Re(0001) bonded to TiSi-terminated Ti₅Si₃(0001) | r2SCAN+rVV10 (remark: this method failed its lab check) | reversible work per unit area to separate the interface into two free surfaces 5.00 J m⁻² | work of adhesion (lesser of the work of separation and twice the metal surface energy) 5.00 J m⁻² | Young–Dupré contact angle 56 degrees
Fm-3m CaF2(111) on C2/c PaCl5(11-1) | r2SCAN+rVV10 | work per unit area to separate the interface into two free surfaces 0.34 J m⁻² | minimum atom–atom distance between film and substrate 2.25 angstrom | interfacial dipole shift -1.56 eV
YP(100) deposited on hexagonal Co(101̄0) | r2SCAN+rVV10 | work per unit area to separate the interface into two free surfaces 2.66 J m⁻² | minimum atom–atom distance between film and substrate 2.19 angstrom | work function difference (YP minus Co) -0.77 eV
Au(111) deposited on tetragonal HfO₂(001) | r2SCAN+rVV10 (remark: this method failed a lab check: work of separation) | work per unit area to separate the interface into two free surfaces 0.679 J m⁻²